Simulation summary

We ran r²SCAN on Mg6Sn2Ge (space group Immm, #71) and found that its mean on site force constant (Mg) is 63 N/m, its mean on site force constant (Sn) is 106 N/m and its mean on site force constant (Ge) is 93 N/m. We ran r²SCAN on In4GeS4 (space group Pa-3, #205) and found that its mean on site force constant (In) is 136 N/m, its mean on site force constant (Ge) is 153 N/m and its mean on site force constant (S) is 120 N/m. We ran r²SCAN on Sr2CuO2Br (space group R-3m, #166) and found that its mean on site force constant (Sr) is 112 N/m, its mean on site force constant (Cu) is 209 N/m, its mean on site force constant (O) is 170 N/m and its mean on site force constant (Br) is 45 N/m. We ran r²SCAN on wurtz-stannite Cu2FeSiS4 and found that its mean on site force constant (Cu) is 70 N/m, its mean on site force constant (Fe) is 120 N/m, its mean on site force constant (Si) is 275 N/m and its mean on site force constant (S) is 173 N/m.